Computed values

According to r2SCAN+U, NiSiO4 (Cmcm) has a magnetic moment of 1.25 μB/formula unit. At the r2SCAN+U level, Mn3WO6 (R3) shows a magnetic moment of 5.0 μB/formula unit. At the r2SCAN+D4 level, Bi4O4Se3 (I4mm) shows a magnetic moment of 0.00 μB/formula unit. At the GGA-PBEsol level, GaNb3N4 (Pm-3m) shows a magnetic moment of 0.00 μB/formula unit. At the r²SCAN level, AcIr2Zn4 (P42/mnm) shows a magnetic moment of 0.00 μB/formula unit. According to r²SCAN, Ca2La7 (P-31m) has a magnetic moment of 0.00 μB/formula unit. At the r²SCAN level, Li4Cu3Mn3Sn2O16 (Cm) (remark: the magnetic order is undecided) shows a magnetic moment of 6.34 μB/formula unit. At the r2SCAN+rVV10 level, MgCdBe2Te4 (Pc) shows a magnetic moment of 0.00 μB/formula unit.